Calculated properties

We ran r²SCAN on tetragonal CaGe<sub>2</sub>IrPt [P4/nmm] and found that its bare conduction-electron plasma energy E<sub>p</sub> is 4.18 eV, its minimum principal-axis bare plasma energy ħω_p,min is 2.80 eV, its lowest-energy plasmon is 14.98 eV, its negative of the ratio of the real to the imaginary part of the permittivity at 633 nm is 0.28, its solar absorptivity of the opaque material is 42 % and its fraction of daylight transmitted by a 10-nm-thick film is 28 %. We ran r²SCAN on Ti4Mo2Si3C3 [C2/c] and found that its bare conduction-electron plasma energy E<sub>p</sub> is 3.39 eV, its minimum principal-axis bare plasma energy ħω_p,min is 2.64 eV, its lowest-energy plasmon is 21.37 eV, its solar absorptivity of the opaque material is 45 %, its fraction of daylight transmitted by a 10-nm-thick film is 27 % and its spectral width of the hyperbolic regime is 0.00 eV. When orthorhombic AlCTi<sub>3</sub> [Cmcm] is calculated with r²SCAN, the bare conduction-electron plasma energy E<sub>p</sub> is 3.64 eV, the minimum principal-axis bare plasma energy ħω_p,min is 1.94 eV, the lowest-energy plasmon is 17.95 eV, the solar absorptivity of the opaque material is 49 %, the fraction of daylight transmitted by a 10-nm-thick film is 26 % and the spectral width of the hyperbolic regime is 0.00 eV. We ran r²SCAN on tetragonal HfMnTa [I4mm] and found that its bare conduction-electron plasma energy E<sub>p</sub> is 4.77 eV, its minimum principal-axis bare plasma energy ħω_p,min is 3.85 eV, its lowest-energy plasmon is 20.52 eV, its solar absorptivity of the opaque material is 43 %, its fraction of daylight transmitted by a 10-nm-thick film is 16 % and its spectral width of the hyperbolic regime is 0.00 eV.